According to DFT (PBEsol), MoWNb2 (space group F-43m) has a volume of the unit cell of 260.8 Å³, a number of formula units Z of 4 and a volume per atom of 16.30 Å³. At the r²SCAN+rVV10 level, Mn4CN (space group I-4m2) shows a conventional cell volume (Z = 2) of 136.4 Å³ and a volume per atom of 11.37 Å³. At the DFT (r2SCAN) level, Ca3Sr2Ge3 (space group Fmmm) shows a unit cell volume of 1897 Å³ and a number of atoms in the cell of 64. According to DFT (r2SCAN), In11Nb5 (space group P4mm) has a cell volume (Z = 1) of 328.8 Å³. At the r²SCAN+D3(BJ)-ATM level, ScTi5W2Zn4 (space group I4/mmm) shows a volume of the unit cell (Z = 2) of 383.8 Å³. At the DFT (PBEsol) level, AuYSrS3 (space group P21/m) shows a volume of the conventional unit cell of 271.6 Å³ and a number of atoms in the cell of 12. According to r²SCAN+rVV10, Mo3Sc2Si3 (space group I4/m) has a cell volume V (Z = 4) of 499.5 Å³ and a volume per atom of 15.61 Å³. At the DFT (r2SCAN) level, CeRu2Si2 (space group I4/mmm) shows a cell volume V of 171.5 Å³ and a number of formula units Z of 2. According to r²SCAN+rVV10, AuCoCuSe3 (space group C2/m) has a volume of the unit cell (Z = 4) of 480.2 Å³. According to hybrid DFT (HSE06), AlGa2In2P5 (space group I-4m2) has a conventional cell volume of 448.3 Å³ and a number of formula units Z of 2. At the rVV10 level, Sn2GeCdSe4 (space group Pm) shows a unit cell volume of 216.5 Å³ and a number of atoms in the cell of 8. At the PET-OMAD-S (machine-learned potential) level, Sn2HgPb2Te5 (space group P4mm) shows a volume of the conventional unit cell (10 atoms) of 304.7 Å³. According to DFT (PBEsol), RhKSe2 (space group P-3m1) has a unit cell volume (4 atoms) of 90.28 Å³ and a volume per atom of 22.57 Å³. According to DFT (PBE), CsLuMn2O6 (space group P-6m2) has a unit-cell volume of 131.2 Å³, a number of atoms in the cell of 10 and a volume per atom of 13.12 Å³. According to DFT (PBEsol), HfTiSi4 (space group C2/m) has a unit cell volume of 177.7 Å³ and a number of formula units Z of 2. According to PET-OMat-S (machine-learned potential), In3HgZn2Ba6 (space group Immm) has a unit-cell volume (24 atoms) of 907.2 Å³.